{"formula": "Ca2ZnPtO6", "sg": "P21/c", "xc": "r²SCAN", "volume of the unit cell (Z = 2) [Å³]": 231.6, "volume per atom [Å³]": 11.58}
{"formula": "O6Pb2SnTi", "sg": "No. 99", "xc": "MACE-MPA-0 (machine-learned potential)", "unit cell volume [Å³]": 147.9, "number of atoms in the cell": 10}
{"formula": "CaInN", "sg": "No. 129", "xc": "r²SCAN", "volume of the unit cell (Z = 2) [Å³]": 109.5}
{"formula": "trigonal magnesium bismuthide", "xc": "r2SCAN+rVV10", "cell volume V (Z = 1) [Å³]": 137.9}
{"formula": "Ni6CSn2", "sg": "P-62m", "xc": "DFT-LDA", "unit cell volume [Å³]": 105.2, "number of atoms in the cell": 9}
{"formula": "F", "sg": "C2/m", "xc": "HSE06+D3(BJ)", "unit-cell volume [Å³]": 73.93, "number of atoms in the cell": 4}
{"formula": "SiSn", "sg": "Imm2", "xc": "MACE-MPA-0+D3(BJ) (machine-learned potential)", "unit cell volume [Å³]": 318.0, "number of formula units Z": 6}
{"formula": "FeMg2N6Ti3", "sg": "No. 11", "xc": "r²SCAN", "unit-cell volume [Å³]": 232.1, "number of atoms in the cell": 24}